Calculated properties

| Formula | Space group | Case | Method | Remark | Result | experiment |
|---|---|---|---|---|---|---|
| NdMg5Sb4 | P-3m1 | - | r2SCAN+rVV10 | - | ρ 4.63 g/cm3; energy above the lowest-energy combination of other phases 12 meV atom⁻¹; total DOS at the Fermi energy 0.23 per eV per atom | - |
| La3NiPt | C2/m | - | r2SCAN | - | electric field gradient (EFG) Vzz at nickel nuclei 5.98 ×10²¹ V/m²; EFG asymmetry (Ni) 0.80; Ni quadrupolar coupling constant CQ (absolute value) 23.4 MHz; frequency of the uppermost Ni NQR line 12.9 MHz | - |
| Mn5Ge3Br16 | Cm | - | r2SCAN+U+rVV10 | - | energy above hull (E_hull) 23 meV atom⁻¹; ρ 4.41 g/cm3 | - |
| CaAg2In2 | C2/m | - | r2SCAN | - | absorption cross section per unit volume of a small sphere in water from 400 to 700 nm 19 μm²/μm³; absorption cross section per unit volume of a small sphere in water from 700 to 1350 nm 5.3 μm²/μm³ | - |
| PrCuSi | P63/mmc | - | r2SCAN | - | DOS at the Fermi level 0.44 per eV per atom | - |
| CsCl-type RhIn | Pm-3m | (110) surface, ending in RhIn over RhIn | r2SCAN | - | direction-averaged surface stress (tensile positive) 3.8 N/m | - |
| interface between crystalline Ag and amorphous HfO2, with 2 interfacial O atoms per nm² | - | - | r2SCAN with HSE06 band edges | a learned potential made the glass; doubtful | p-type Schottky barrier height 2.607 eV | - |
| K4Pa3NpSe8 | R-3m | - | r2SCAN+rVV10 | - | cohesive energy Ec 4.79 eV/atom | - |
| Rh2Pd3Pt2 | P-1 | - | r2SCAN | - | dNN(Rh–Pt) 2.72 Å; dNN(Rh–Pd) 2.73 Å; dNN(Pd–Pt) 2.74 Å | - |
| Hf2ZrTiN4 | Pmmm | - | MACE-MPA-0 (machine-learned potential) | without LO-TO splitting | highest Γ-point phonon frequency 498 cm-1 | - |
| 84R-silicon carbide | - | - | HSE06 | - | ΔEf -0.3 eV/atom | SiC (phase not stated): formation enthalpy -65.3 kJ/mol (298 K, marked uncertain) |
| chalcopyrite copper gallium diselenide | - | Mg replacing Cu (Mg_{Cu}) | r2SCAN with HSE06 band edges | further charges may be stable | ε(+/0) − Ev 1.34 eV; Ec − ε(+/0) 0.01 eV | - |
| FeSi-type chromium monosilicide | - | dilute B replacing Si (B_{Si}) | r2SCAN | - | solution energy referenced to the solute chemical potential at saturation 1.73 eV; volume change ΔV -6.2 Å³ per solute atom | - |
| rutile (titanium dioxide) | - | complex formed by an O monovacancy and a Ti monovacancy (V_{O}–V_{Ti}) | HSE06 | sensitive to the host's soft mode; the host may rearrange around v_O–v_Ti(+1); the host may rearrange around v_O–v_Ti(0) | metastable ε(+/0) − Ev 1.59 eV; metastable Ec − ε(+/0) 1.79 eV | - |
| Ca2BeMnO5 | Cmc21 | - | r2SCAN+U shifted to the HSE06 gap | - | refractive index in the long-wavelength limit 2.06; electronic contribution to the dielectric constant 4.26; refractive index n (λ = 589 nm) 2.14; long-wavelength birefringence 0.162; double refraction for 589 nm light 0.193; V-number 17 | - |
| CaPt3In2 | P6/mmm | - | r2SCAN | - | ε″ (interband, 3 eV) 5.3; ε″ (interband, 5 eV) 6.7 | - |
| Zr4Ag4Al3Ga | Imm2 | - | r2SCAN | - | mean density of states in a window of roughly ±0.4 eV centred on EF 0.598 states/eV per atom; highest Γ-point phonon frequency of the simulation cell 317.3 cm-1 | - |
| Ga3AlN3Sb | Amm2 | - | PBEsol | - | mean density of states in a window of roughly ±0.2 eV centred on EF 0.156 states/eV per atom; modulus of rigidity (Hill average) 52.97 GPa; VRH-averaged elastic modulus E 136.2 GPa; νH 0.286; polycrystalline longitudinal sound velocity 5.569 km s⁻¹; vt (polycrystal) 3.048 km s⁻¹ | - |
| MnTiTe4 | P-3m1 | - | HSE06 | - | calculated band gap 0.0 eV | - |
| MnSn4Se5 | I4 | - | r2SCAN+rVV10 | - | C11 108 GPa; C12 22.6 GPa; C13 5.5 GPa; C33 73.0 GPa; C44 9.8 GPa; C66 28.9 GPa | - |
| RbInO2 | R-3m | - | r2SCAN | - | elastic shear modulus 51 GPa; E-modulus 131 GPa | - |
| cubic BaPtAs | - | holes in the valence band | r2SCAN + SOC | The undoped crystal's own electrons and holes change the coefficient by 10 μV/K or more up to 10²¹ per cm³ at 300 K, up to 10²¹ at 600 K and up to 10²¹ at 900 K, and the second set's often at heavier doping and lower temperature too. Those values, of which some even have their sign reversed, hang on the overlap, and on giving electrons and holes the same relaxation time. r2SCAN can close a real gap. HSE06 gives these bands no gap | largest ratio of power factor to scattering time at room temperature 3.3 ×10¹⁰ W/(m K² s); largest ratio of power factor to scattering time at 600 K 2.6 ×10¹⁰ W/(m K² s); largest ratio of power factor to scattering time at 900 K 0.38 ×10¹⁰ W/(m K² s) | - |
| ZnMnTe2 | P-4m2 | - | r2SCAN+rVV10 | - | electric field gradient (EFG) Vzz at zinc nuclei 0.27 ×10²¹ V/m²; EFG asymmetry (Zn) 0.00; Zn quadrupolar coupling constant CQ (absolute value) 0.800 MHz; frequency of the uppermost Zn NQR line 0.240 MHz; electric field gradient (EFG) Vzz at manganese nuclei -1.02 ×10²¹ V/m²; EFG asymmetry (Mn) 0.00 | - |
| zinc bromide | I41/acd | Zn self-interstitial (Zn_{i}), at the allowed chemical potentials that minimize its formation energy | r2SCAN+rVV10 with HSE06 band edges | further charges may be stable | midgap formation energy 1.70 eV | - |